optB86b-vdW predicts that perovskite GdMnO3 has a cell volume V of 227.6 Å³ and a number of formula units Z of 4.

r2SCAN+U predicts that Li2Pb2CuB4O10 in C2/c has a cell volume V of 918.1 Å³ and a number of formula units Z of 4.

DFT-PBEsol predicts that SrCaAu2Ga2 in P-3m1 has a cell volume V of 134.7 Å³, a number of formula units Z of 1 and a volume per atom of 22.45 Å³.

TM predicts that Heusler ZrPd2In has a cell volume V (Z = 4) of 281.5 Å³.

Stillinger-Weber (force field) gives Cd2Zn2TeSe3 in R3m a cell volume V (hexagonal axes) of 634.0 Å³ and a number of formula units Z of 3.

PET-MAD-S 1.6+D3(BJ) (machine-learned potential) predicts that Zr2PtS4Se2 in Cm has a cell volume V of 400.2 Å³ and a number of atoms in the cell of 18.

DFT (r2SCAN) gives Ra2ScSbO6 in Fm-3m a cell volume V of 578.8 Å³ and a number of atoms in the cell of 40.

WC predicts that CaHfIr2Al in I-4m2 has a cell volume V of 197.4 Å³ and a number of atoms in the cell of 10.

DFT (r2SCAN) predicts that Y2CuGa3 in Cm (remark: doubtful) has a cell volume V of 238.4 Å³, a number of formula units Z of 2 and a volume per atom of 19.87 Å³.

DFT (r2SCAN) gives TaMoCo5Pt in P1 (remark: doubtful) a cell volume V of 297.4 Å³ and a number of formula units Z of 3.

PBE+D3(BJ) gives Nb2Mo2S3Se5 in P3m1 a cell volume V (12 atoms) of 233.1 Å³ and a volume per atom of 19.43 Å³.

DFT (r2SCAN) predicts that K2Ba10Si4O18(O2) in P4/m has a cell volume V (36 atoms) of 608.0 Å³.

hybrid DFT (HSE06) gives SrLa2TiO6 in C2/m a cell volume V of 289.7 Å³, a number of formula units Z of 2 and a volume per atom of 14.48 Å³.

DFT (LDA) gives SnSi5C2Ge4 in Cm a cell volume V (24 atoms) of 419.0 Å³ and a volume per atom of 17.46 Å³.

DFT (r2SCAN) gives Ba3Al2ThO8 in P21 a cell volume V of 433.7 Å³ and a number of atoms in the cell of 28.

r2SCAN+SOC gives ZrTaAlC in P63mc a cell volume V (8 atoms) of 125.0 Å³.

DFT-PBEsol predicts that Na2H2OTe in Pm has a cell volume V (6 atoms) of 105.5 Å³.

r2SCAN+U+rVV10 gives VN2O7 in P-1 a cell volume V (20 atoms) of 270.8 Å³.

r2SCAN+rVV10 predicts that Zn2HfSe4 in I-4 has a cell volume V of 357.1 Å³, a number of atoms in the cell of 14 and a volume per atom of 25.51 Å³.

HSE06+D3 gives Rb4BiBr3 in P21/m a cell volume V of 643.0 Å³ and a number of atoms in the cell of 16.

DFT (r2SCAN) gives Bi2Cu4S5 in R-3m a cell volume V (hexagonal axes, Z = 3) of 635.2 Å³.

DFT (r2SCAN) predicts that YRuBO5 in P-1 has a cell volume V (16 atoms) of 167.2 Å³ and a volume per atom of 10.45 Å³.

r2SCAN+D3(BJ) predicts that NaBH3 in P-1 has a cell volume V of 90.61 Å³ and a number of formula units Z of 2.

DFT (LDA) predicts that CdO in Fm-3m has a cell volume V of 100.5 Å³ and a number of formula units Z of 4.